Computed values

Within r²SCAN, UBi2 (P4/nmm) is found to have a magnetic moment per formula unit of 0.00 μB.
Cu3GaO6 (R3, rhombohedral) was studied in r2SCAN+rVV10, where its magnetic moment per formula unit equals 2.0 μB.
thortveitite-type magnesium pyroarsenate was studied in HSE06, where its magnetic moment per formula unit equals 0.00 μB.
Within PBE, C2CaF2O4 (Fdd2, orthorhombic) is found to have a magnetic moment per formula unit of 0.00 μB.
Within r²SCAN, CuGaSe4Sn (I-4, tetragonal) is found to have a magnetic moment per formula unit of 0.00 μB.
Li2S4SiZn (Pc, monoclinic) was studied in r2SCAN+rVV10, where its magnetic moment per formula unit equals 0.00 μB.
Within r²SCAN, As2Mn4S (Pmmn, orthorhombic) is found to have a magnetic moment per formula unit of 0.00 μB.
Ga3Ti12Zn (P4/mmm, tetragonal) was studied in r²SCAN, where its magnetic moment per formula unit equals 0.00 μB.
NbO4Ti (P4/mmm, tetragonal) was studied in WC (remark: another spin order may be lower), where its magnetic moment per formula unit equals 0.97 μB.
Within LDA (VWN), Fe3Pb2 (R-3m, rhombohedral) is found to have a magnetic moment per formula unit of 6.23 μB.
Within PBE+U, La2TiMnO7 (Cmc21) (remark: another spin order may be lower) is found to have a magnetic moment per formula unit of 3.00 μB.
CoGe3Ni5 (P63/mcm, hexagonal) was studied in r²SCAN, where its magnetic moment per formula unit equals 1.33 μB.
Within PBE+U, BaYFe3O7 (Cmm2) (remark: another spin order may be lower) is found to have a magnetic moment per formula unit of 5.00 μB.
Within TASK, Mg5FeS6 (C2/m) (remark: another spin order may be lower) is found to have a magnetic moment per formula unit of 4.00 μB.
Within r2SCAN+rVV10, CuNa2Se4Sn (I-4, tetragonal) is found to have a magnetic moment per formula unit of 1.00 μB.
Within HSEsol, Pb11Sn4Te16Zn (Cm, monoclinic) is found to have a magnetic moment per formula unit of 0.00 μB.